MACE-MPA-0 (machine-learned potential) predicts that trigonal Pb$_{3}$SeTe$_{2}$ (P$\bar{3}$m1) has a volume of the unit cell (Z = 1) of 201.9 Å³ and a volume per atom of 33.65 Å³.

PET-OMAD-S (machine-learned potential) gives tetragonal CuMo$_{8}$ (I4/mmm) a volume of the unit cell (Z = 2) of 269.8 Å³.

DFT (PBEsol) predicts that Li3VTe4 (P-43m) has a volume of the unit cell (8 atoms) of 270.2 Å³.

DFT (PBEsol) predicts that D022 niobium trialuminide has a volume of the unit cell (8 atoms) of 125.3 Å³.